DFT results

| formula | space group | system | functional | average lateral strain [%] |
|---|---|---|---|---|
| BeHg3TeS3 | R3m | ε_[1-100] = -2.4%, uniaxial | HSE06 | 0.793 |
| lead(II) telluride (PbTe) | P6_3/mmc | ε_[11-20] = +0.8%, uniaxial | HSE06 | -0.240 |
| LiIO3 | P63 | +2% uniaxial strain along [0001] | PBEsol | -0.176 |
| beta-indium(II) selenide | - | ε_[0001] = -2%, uniaxial | r²SCAN+D3(BJ) | 0.288 |
| Pd8Te | I4/mmm | ε_[110] = +1.5%, uniaxial | r2SCAN | -0.702 |
| NaYAs2O7 | C2 | ε_[100] = +2%, uniaxial | r2SCAN | -0.525 |
| SnGe | P6_3mc | ε_[0001] = -0.5%, uniaxial | r2SCAN | 0.076 |
| InGa5As6 | P31m | ε_[11-20] = -1.5%, uniaxial | HSE06 | 0.339 |